Computed values

## (110)-oriented B2 InLa surface, terminated by InLa over InLa
DFT (r2SCAN) results
surface energy per unit area: 0.8 J/m2

## (210)-oriented ordered In<sub>0.5</sub>Al<sub>0.5</sub>Cl<sub>2</sub> surface in Pnma, orthorhombic, terminated by Cl over Cl and Cl
r2SCAN+rVV10 results
surface energy per unit area: 0.1 J/m2

## Ac<sub>3</sub>MgAgAs<sub>4</sub> (actinium magnesium silver arsenide) in R3m, rhombohedral, (11-20) slab
r2SCAN+rVV10 results
surface energy per unit area: 1.1 J/m2

## (101)-oriented intermetallic Ca<sub>5</sub>Zn<sub>4</sub>Ga surface in P4/mmm, tetragonal, 3.5-Å-thick slab
r2SCAN+SOC results
remark: doubtful: it includes the strain energy of another functional's geometry
surface energy per unit area: 0.9 J/m2